formula & space group & case & method & result \\
\hline
Ag₂HgGeTe₃S & Cm, #8 & - & HSE06+D3 & calculated VBM–CBM gap 0.79 eV \\
Mg₂FeMoO₆ & P1, #1 & - & r²SCAN+U shifted to the HSE06 gap & calculated E_onset − Eg 0.09 eV; photon energy hν at the 10 per micron onset of direct absorption 1.72 eV; α_direct at λ = 589 nm 4.0 per μm; ideal solar conversion efficiency of a 0.5 micron thick PV cell without phonon-assisted absorption 25.2 % \\
Hf₃Rh₂Sn₃ & P6̄2m, #189 & - & r²SCAN & EFG tensor eigenvalue Vzz for Sn -9.76 ×10²¹ V/m²; η of the EFG at Sn 0.28 \\
Sr₂Pt₃AgSb₄ & P4̄m2, #115 & - & r²SCAN & average net Bader charge per Sr atom 1.46 e; average net Bader charge per Pt atom -1.11 e; average net Bader charge per Ag atom -0.18 e; average net Bader charge per Sb atom 0.15 e \\
C₈H₈Br₄ & P2₁/c, #14 & - & r²SCAN+rVV10 & E(VB) − E(VB−1) 0.05 eV \\
RbCaCO₃F & P6̄m2, #187 & keeping the RbSrCO₃F lattice & r²SCAN+D3(BJ) & lowest zone-center optical phonon frequency (negative if imaginary) -87.69 1/cm; mean electronic dielectric constant ε∞ 2.305; n∞ (orientational average) 1.518; optical anisotropy Δn (ne − no) -0.111 \\
Ti₄ZnSnN₂ & P6̄m2, #187 & - & r²SCAN & small-sphere absorption in water over the 400–700 nm range 16 μm²/μm³; small-sphere absorption in water over the 700–1350 nm range 5.1 μm²/μm³ \\
Ta₅CrMn₄ & P4/mmm, #123 & - & r²SCAN & bulk resistivity times mean free path along the axis where the product is largest 20.5 ×10⁻¹⁶ Ω m²; spin polarisation of the current 3 % \\
2H-WSe2 & P63/mmc & Mn on W's site & HSE & (0/-) thermodynamic transition level above the valence band edge 0.93 eV; (0/-) thermodynamic transition level below the conduction band edge 0.59 eV \\
CsAlO2 & Fd-3m & - & r²SCAN shifted to the HSE06 gap & photon energy hν at the 10 per micron onset of direct absorption 6.82 eV; α_direct at λ = 589 nm 0.00 per μm; ideal solar conversion efficiency of a 0.5 micron thick PV cell without phonon-assisted absorption 0.0 % \\
RbHoS₂(101̄4) with a TiN(100) overlayer & - & - & r²SCAN+rVV10 & minimum distance across the interface d_min 2.47 Å; interface dipole (ID) 0.31 eV \\
Li₃AmBr₆ & C2, #5 & - & r²SCAN+rVV10 & nearest-neighbour bond length d(Li–Br) 2.70 Å; nearest-neighbour bond length d(Am–Br) 2.86 Å \\